| Crystal | Space group | Theory | Result |
|---|---|---|---|
| monoclinic sodium trisulfide | C2/c | DFT-r2SCAN | unit cell volume (20 atoms) 433.8 Å³ |
| monoclinic PtPd2Rh3La3Ca3 | C2 | PET-OMat-S (machine-learned potential) | unit cell volume 571.4 Å³; number of atoms in the cell 24 |
| hexagonal rubidium lanthanum europium fluoride (RbLaEuF6) | P-6 | DFT-r2SCAN | unit cell volume 142.8 Å³; number of formula units Z 1; volume per atom 15.87 Å³ |
| rhombohedral TaZr6HfSc6N16 | R-3m | DFT-r2SCAN | unit cell volume (hexagonal axes, 90 atoms) 1108 Å³ |
| tetragonal lanthanum zirconium lead oxide (La4ZrPb3O4) | I4mm | DFT-PBEsol | unit cell volume (24 atoms) 566.7 Å³ |
| CdMg3O4 | Amm2 | DFT-PBEsol | unit cell volume 216.2 Å³; number of atoms in the cell 16; volume per atom 13.51 Å³ |
| trigonal PtRbO6Cl | P312 | DFT-PBEsol | unit cell volume 130.9 Å³; number of atoms in the cell 9 |
| tetragonal calcium rhodium tin antimonide (Ca2Rh4Sn3Sb) | P-4m2 | DFT-r2SCAN | unit cell volume (Z = 1) 213.4 Å³ |
| triclinic Ti3Co9Si16B2O50 | P1 | r²SCAN+U+rVV10 | unit cell volume (Z = 1) 1299 Å³; volume per atom 16.24 Å³ |
| hexagonal MoPd7 intermetallic | P-6m2 | optB86b-vdW | unit cell volume (Z = 1) 118.9 Å³ |
| orthorhombic tantalum tungsten nitride (TaWN2) | Cmc21 | DFT (LDA) | unit cell volume 163.5 Å³; number of formula units Z 4 |
| hexagonal SrLaAl intermetallic | P63/mmc | DFT-r2SCAN | unit cell volume (Z = 2) 196.6 Å³; volume per atom 32.76 Å³ |